DFT results

LDA predicts that AgCu₂Ga [P6̄m2] (on the lattice of AgCu2Al) has a mean density of states in a window of roughly ±0.2 eV centred on E_F of 0.215 states/eV per atom and a mean magnitude of the group velocity on the Fermi surface of 9.836 10⁵ m/s.

r²SCAN predicts that LaRuAl₄Si₂ [P4/mmm] has an average Bader volume per La atom of 21.8 Å^3, an average Bader volume per Ru atom of 37.5 Å^3, an average Bader volume per Al atom of 8.3 Å^3 and an average Bader volume per Si atom of 26.7 Å^3.

r²SCAN predicts that HfMn [Pm3̄m] has an unscreened Drude plasma energy of 6.25 eV, a lowest-energy plasmon of 17.60 eV, a −ε′/ε″ (633 nm) of 0.09, a solar absorptance of an opaque sample of 42 %, a visible light transmittance of a 10 nm film of 50 % and a mean imaginary part of the interband dielectric function from 800 to 2500 nm of 13.

r²SCAN predicts that Ag₅Zn₂Al₂ [P1̄] has an elastic tensor component C45 of -5.1 GPa and an elastic tensor component C56 of 13.6 GPa.